Computed values

Within DFT (r2SCAN), Ba5Au2Ga2 (Cmce) is found to have a 5p orbital population per Ba atom (occupied states) of 6.0, a DOS-weighted average of E − EF over occupied Ba 5p states of -14.25 eV, a 5d orbital population per Au atom (occupied states) of 9.9, a DOS-weighted average of E − EF over occupied Au 5d states of -4.63 eV, a 4s orbital population per Ga atom (occupied states) of 1.5 and a DOS-weighted average of E − EF over occupied Ga 4s states of -5.60 eV.
Hf4CP2N (P-3m1) was studied in DFT (r2SCAN), where its 5d orbital population per Hf atom (occupied states) equals 2.8, its DOS-weighted average of E − EF over occupied Hf 5d states equals -3.51 eV, its 2p orbital population per C atom (occupied states) equals 3.4, its DOS-weighted average of E − EF over occupied C 2p states equals -3.37 eV, its 3p orbital population per P atom (occupied states) equals 3.8 and its DOS-weighted average of E − EF over occupied P 3p states equals -3.48 eV.
Within r2SCAN+U, InTiMoO6 (P42nm) is found to have a 5s orbital population per In atom (occupied states) of 0.5, an occupied In 5s band center relative to the valence band maximum of -5.73 eV, a 5p orbital population per In atom (occupied states) of 0.6, an occupied In 5p band center relative to the valence band maximum of -4.33 eV, a 3d orbital population per Ti atom (occupied states) of 1.8 and an occupied Ti 3d band center relative to the valence band maximum of -3.86 eV.
Within DFT (r2SCAN), AgCrTiS4 (P2/m) is found to have a 4d orbital population per Ag atom (occupied states) of 9.8, an occupied Ag 4d band center relative to the valence band maximum of -3.47 eV, a 3d orbital population per Cr atom (occupied states) of 4.7, an occupied Cr 3d band center relative to the valence band maximum of -2.33 eV, a 3d orbital population per Ti atom (occupied states) of 2.6 and an occupied Ti 3d band center relative to the valence band maximum of -3.22 eV.
Within DFT (r2SCAN), Y2MgIr4Si3 (P-4m2) is found to have a 4d orbital population per Y atom (occupied states) of 2.0, a DOS-weighted average of E − EF over occupied Y 4d states of -3.08 eV, a 5d orbital population per Ir atom (occupied states) of 8.2, a DOS-weighted average of E − EF over occupied Ir 5d states of -3.29 eV, a 3p orbital population per Si atom (occupied states) of 2.9 and a DOS-weighted average of E − EF over occupied Si 3p states of -4.32 eV.
Li2Pb3PaS6 (C2/m) was studied in DFT (r2SCAN), where its 6s orbital population per Pb atom (occupied states) equals 1.9, its occupied Pb 6s band center relative to the valence band maximum equals -8.20 eV, its 6p orbital population per Pb atom (occupied states) equals 1.5, its 6d orbital population per Pa atom (occupied states) equals 2.4, its 5f orbital population per Pa atom (occupied states) equals 1.9 and its occupied Pa 5f band center relative to the valence band maximum equals -1.25 eV.
K2TlVO4 (Pmmn) was studied in DFT (r2SCAN), where its 3d orbital population per V atom (occupied states) equals 3.0, its occupied V 3d band center relative to the valence band maximum equals -2.82 eV, its 2p orbital population per O atom (occupied states) equals 4.9 and its occupied O 2p band center relative to the valence band maximum equals -1.77 eV.
Within DFT (r2SCAN), BaMg2GaSi (I4mm) is found to have a 5p orbital population per Ba atom (occupied states) of 6.0, a DOS-weighted average of E − EF over occupied Ba 5p states of -13.58 eV, a 4s orbital population per Ga atom (occupied states) of 1.5, a DOS-weighted average of E − EF over occupied Ga 4s states of -6.22 eV, a 4p orbital population per Ga atom (occupied states) of 3.3 and a DOS-weighted average of E − EF over occupied Ga 4p states of -1.79 eV.